Simulation summary

At the HSE06 + SOC level, the InAlAs (In content 62.5%)/In0.8125Al0.1875As0.9375Sb0.0625 heterojunction on In0.0625Ga0.9375Sb(001) shows a conduction band offset ΔEc (positive if lower in In0.625Al0.375As) of -0.226 eV, a valence band offset ΔEv (positive if lower in In0.8125Al0.1875As0.9375Sb0.0625) of -0.045 eV, a theoretical band gap Eg of In0.625Al0.375As of 0.745 eV and a theoretical band gap Eg of In0.8125Al0.1875As0.9375Sb0.0625 of 0.474 eV.

At the HSE06 + SOC level, the SiGe (Ge content 90.625%)/SiGe (Ge content 37.5%) heterojunction on Si0.375Ge0.625(001) shows a conduction band offset ΔEc (positive if lower in Si0.09375Ge0.90625) of -0.400 eV, a valence band offset ΔEv (positive if lower in Si0.625Ge0.375) of 0.448 eV, a theoretical band gap Eg of Si0.09375Ge0.90625 of 0.802 eV and a theoretical band gap Eg of Si0.625Ge0.375 of 0.849 eV.

At the a dielectric-dependent hybrid + SOC level, La0.5Bi0.5ScO3/K0.5Na0.5NbO3 on KTaO3(001) (remark: this method failed a lab check: barrier for electrons) shows a conduction band offset ΔEc (positive if lower in La0.5Bi0.5ScO3) of -1.655 eV.

At the HSE06 + SOC level, the AlGaAs (Al content 6.25%)/AlAsSb (Sb content 6.25%) heterojunction on GaAs(001) shows a conduction band offset ΔEc (positive if lower in Al0.0625Ga0.9375As) of 0.024 eV, a valence band offset ΔEv (positive if lower in AlAs0.9375Sb0.0625) of 0.381 eV, a theoretical band gap Eg of Al0.0625Ga0.9375As of 1.373 eV and a theoretical band gap Eg of AlAs0.9375Sb0.0625 of 1.778 eV.

At the HSE06 + SOC level, the InGaP (In content 37.5%)/AlAs heterojunction on GaAs(110) shows a conduction band offset ΔEc (positive if lower in In0.375Ga0.625P) of -0.080 eV, a valence band offset ΔEv (positive if lower in AlAs) of 0.114 eV, a theoretical band gap Eg of In0.375Ga0.625P of 1.935 eV and a theoretical band gap Eg of AlAs of 1.969 eV.

According to HSE06 + SOC, the GaAsP (P content 43.75%)/AlAsP (P content 56.25%) heterojunction on AlAs0.4375P0.5625(110) has a conduction band offset ΔEc (positive if lower in GaAs0.5625P0.4375) of -0.516 eV, a valence band offset ΔEv (positive if lower in AlAs0.4375P0.5625) of 0.655 eV, a theoretical band gap Eg of GaAs0.5625P0.4375 of 1.93 eV and a theoretical band gap Eg of AlAs0.4375P0.5625 of 2.07 eV.

At the HSE06 + SOC level, In0.75Ga0.25As/InAs0.0625P0.9375 on InP(001) shows a conduction band offset ΔEc (positive if lower in In0.75Ga0.25As) of 0.400 eV, a valence band offset ΔEv (positive if lower in InAs0.0625P0.9375) of 0.461 eV, a theoretical band gap Eg of In0.75Ga0.25As of 0.448 eV and a theoretical band gap Eg of InAs0.0625P0.9375 of 1.309 eV.

At the HSE06 + SOC level, the Ge/SiSn (Sn content 6.25%) heterojunction on Si0.40625Ge0.59375(001) shows a conduction band offset ΔEc (positive if lower in Ge) of -0.560 eV, a valence band offset ΔEv (positive if lower in Si0.9375Sn0.0625) of 0.674 eV, a theoretical band gap Eg of Ge of 0.691 eV and a theoretical band gap Eg of Si0.9375Sn0.0625 of 0.804 eV.

According to HSE06 + SOC, the In0.125Ga0.875As0.4375P0.5625/AlAsP (P content 87.5%) heterojunction on Al0.375Ga0.625P(001) has a conduction band offset ΔEc (positive if lower in In0.125Ga0.875As0.4375P0.5625) of -0.560 eV, a valence band offset ΔEv (positive if lower in AlAs0.125P0.875) of 0.878 eV, a theoretical band gap Eg of In0.125Ga0.875As0.4375P0.5625 of 1.777 eV and a theoretical band gap Eg of AlAs0.125P0.875 of 2.095 eV.

At the HSE06 + SOC level, the SiGe (Ge content 68.75%)/SiSn (Sn content 12.5%) heterojunction on Ge(001) shows a conduction band offset ΔEc (positive if lower in Si0.3125Ge0.6875) of -0.331 eV and a theoretical band gap Eg of Si0.3125Ge0.6875 of 0.753 eV.

According to HSE06 + SOC, the SiGe (Ge content 28.125%)/SiGe (Ge content 3.125%) heterojunction on Si(001) has a conduction band offset ΔEc (positive if lower in Si0.71875Ge0.28125) of -0.081 eV, a valence band offset ΔEv (positive if lower in Si0.96875Ge0.03125) of 0.263 eV, a theoretical band gap Eg of Si0.71875Ge0.28125 of 0.915 eV and a theoretical band gap Eg of Si0.96875Ge0.03125 of 1.097 eV.

At the HSE06 + SOC level, Hg0.625Cd0.375S0.3125Se0.6875/ZnTe on CdS0.75Te0.25(001) shows a conduction band offset ΔEc (positive if lower in Hg0.625Cd0.375S0.3125Se0.6875) of 2.071 eV, a valence band offset ΔEv (positive if lower in ZnTe) of -0.533 eV, a theoretical band gap Eg of Hg0.625Cd0.375S0.3125Se0.6875 of 0.464 eV and a theoretical band gap Eg of ZnTe of 2.001 eV.